Simulation summary

formula  space group  functional  result
Au3Cu  P63/mmc  EAM (force field)  unit cell volume 125.9 Å³; number of atoms in the cell 8; volume per atom 15.74 Å³
sodium tantalum niobium oxide Na$_2$TaNbO$_6$  #38  PBE  unit cell volume (20 atoms) 342.4 Å³
MnGe  P213  MACE-MPA-0 (machine-learned potential)  volume of the unit cell (Z = 4) 107.5 Å³
GeSi$_3$C$_4$  #25  PBEsol  cell volume 86.34 Å³; number of atoms in the cell 8